DFT results

Rh$_{5}$Mg$_{4}$Sc [P4/mmm] by r²SCAN => formation energy -0.61 eV/atom
W$_{2}$NbB$_{6}$ [R$\bar{3}$m] by RPA@r2SCAN => formation energy -0.30 eV/atom